CuScZrSe4 in Imma / r2SCAN meta-GGA / CIE L*: 71 / a*: -5 / CIE 1976 b* coordinate: 13 / chroma (C*ab): 14
Na₉LaSi₄S₁₂ in C2 / r2SCAN meta-GGA / m*_DOS (electrons): 4.5 m₀ / NC (300 K): 2.4e+20 cm⁻³ / energy separation to the next conduction band: 0.15 eV / effective mass of a hole (m*h): 4.2 m₀ / valence band DOS mass: 6.4 m₀ / effective DOS Nv (T = 300 K): 4e+20 cm⁻³